| compound | space group | system | method | remark | result |
|---|---|---|---|---|---|
| cristobalite-like GeSe2 | I-42d | electrons | HSE06 with spin–orbit coupling | - | Seebeck coefficient at 300 K (doping 1e+18 per cm³) -496 μV/K; Seebeck coefficient at 300 K (doping 1e+19 per cm³) -300 μV/K; Seebeck coefficient at 300 K (doping 1e+20 per cm³) -126 μV/K; Seebeck coefficient at 300 K (doping 1e+21 per cm³) -41 μV/K |
| Ba₂LaTaO₆ | #12 | free holes | r²SCAN with spin–orbit coupling | - | Seebeck coefficient at 300 K (doping 1e+18 per cm³) 757 μV/K; Seebeck coefficient at 300 K (doping 1e+19 per cm³) 559 μV/K; Seebeck coefficient at 300 K (doping 1e+20 per cm³) 361 μV/K; Seebeck coefficient at 300 K (doping 1e+21 per cm³) 171 μV/K |
| Na₂MgAlF₇ weberite | - | free holes | r²SCAN with spin–orbit coupling | The holes are so heavy that they may hop rather than move in bands, which the calculation assumes | Seebeck coefficient at 300 K (doping 1e+18 per cm³) 783 μV/K; Seebeck coefficient at 300 K (doping 1e+19 per cm³) 585 μV/K; Seebeck coefficient at 300 K (doping 1e+20 per cm³) 386 μV/K; Seebeck coefficient at 300 K (doping 1e+21 per cm³) 191 μV/K |
| HgCdS₂ | #31 | n-type conduction | r²SCAN with spin–orbit coupling | The undoped crystal's own electrons and holes change the coefficient by 10 μV/K or more up to 10¹⁸ per cm³ at 900 K, and the second set's often at heavier doping and lower temperature too. Those values hang on the gap, and on giving electrons and holes the same relaxation time. r2SCAN usually makes a gap too narrow. HSE06 gives these bands a gap of 1.25 eV | Seebeck coefficient at 300 K (doping 1e+18 per cm³) -196 μV/K; Seebeck coefficient at 300 K (doping 1e+19 per cm³) -65 μV/K |
| full-Heusler YPd₂Bi | - | n-type conduction | HSE06 with spin–orbit coupling | - | Seebeck coefficient at 300 K (doping 1e+18 per cm³) 6 μV/K; Seebeck coefficient at 300 K (doping 1e+19 per cm³) 5 μV/K; Seebeck coefficient at 300 K (doping 1e+20 per cm³) 2 μV/K; Seebeck coefficient at 300 K (doping 1e+21 per cm³) -21 μV/K |
| Ge₂Se₃S | #8 | free holes | r²SCAN with spin–orbit coupling | - | Seebeck coefficient at 300 K (doping 1e+18 per cm³) 640 μV/K; Seebeck coefficient at 300 K (doping 1e+19 per cm³) 443 μV/K; Seebeck coefficient at 300 K (doping 1e+20 per cm³) 253 μV/K; Seebeck coefficient at 300 K (doping 1e+21 per cm³) 100 μV/K |
| Cs₅Nb₂S₄Cl₉ | #71 | free holes | r²SCAN with spin–orbit coupling | - | Seebeck coefficient at 300 K (doping 1e+18 per cm³) 666 μV/K; Seebeck coefficient at 300 K (doping 1e+19 per cm³) 467 μV/K; Seebeck coefficient at 300 K (doping 1e+20 per cm³) 266 μV/K; Seebeck coefficient at 300 K (doping 1e+21 per cm³) 47 μV/K |
| K₂AuBi | #63 | free holes | HSE06 with spin–orbit coupling | - | Seebeck coefficient at 300 K (doping 1e+18 per cm³) 614 μV/K; Seebeck coefficient at 300 K (doping 1e+19 per cm³) 416 μV/K; Seebeck coefficient at 300 K (doping 1e+20 per cm³) 219 μV/K; Seebeck coefficient at 300 K (doping 1e+21 per cm³) 66 μV/K |